DFT results

formula & symmetry & system & theory & result \\
\hline
BaW$_{2}$O$_{7}$ & P$\bar{3}$, No. 147 & - & a learned potential, on slabs that it relaxed and DFT didn't & mean surface energy of the equilibrium shape, from slabs that a learned potential relaxed and DFT didn't 0.66 J/m²; share of the equilibrium shape on its main form of face, from slabs that a learned potential relaxed and DFT didn't 52 %; flatness of the equilibrium shape, from slabs that a learned potential relaxed and DFT didn't 1.03; elongation of the equilibrium shape, from slabs that a learned potential relaxed and DFT didn't 1; sphericity of the equilibrium shape, from slabs that a learned potential relaxed and DFT didn't 0.92 \\
rhombohedral perovskite BiAlO$_{3}$ & - & - & a learned potential, on slabs that it relaxed and DFT didn't & mean surface energy of the equilibrium shape, from slabs that a learned potential relaxed and DFT didn't 1.19 J/m²; share of the equilibrium shape on its main form of face, from slabs that a learned potential relaxed and DFT didn't 65 %; flatness of the equilibrium shape, from slabs that a learned potential relaxed and DFT didn't 1; elongation of the equilibrium shape, from slabs that a learned potential relaxed and DFT didn't 1.05; sphericity of the equilibrium shape, from slabs that a learned potential relaxed and DFT didn't 0.90 \\
Ta$_{2}$Nb$_{5}$ & I4/mmm, No. 139 & - & a learned potential, on slabs that it relaxed and DFT didn't & mean surface energy of the equilibrium shape, from slabs that a learned potential relaxed and DFT didn't 2.67 J/m²; share of the equilibrium shape on its main form of face, from slabs that a learned potential relaxed and DFT didn't 38.4 %; flatness of the equilibrium shape, from slabs that a learned potential relaxed and DFT didn't 1.01; elongation of the equilibrium shape, from slabs that a learned potential relaxed and DFT didn't 1; sphericity of the equilibrium shape, from slabs that a learned potential relaxed and DFT didn't 0.96 \\
HgZnSn$_{2}$As$_{4}$ & I$\bar{4}$, No. 82 & face: (0 0 1) & a learned potential, on slabs that it relaxed and DFT didn't & mean surface energy of the equilibrium shape, from slabs that a learned potential relaxed and DFT didn't 0.74 J/m²; share of the equilibrium shape on its main form of face, from slabs that a learned potential relaxed and DFT didn't 24 %; flatness of the equilibrium shape, from slabs that a learned potential relaxed and DFT didn't 1; elongation of the equilibrium shape, from slabs that a learned potential relaxed and DFT didn't 1.08; sphericity of the equilibrium shape, from slabs that a learned potential relaxed and DFT didn't 0.98; share of the equilibrium shape on {001}, from slabs that a learned potential relaxed and DFT didn't 0.80 % \\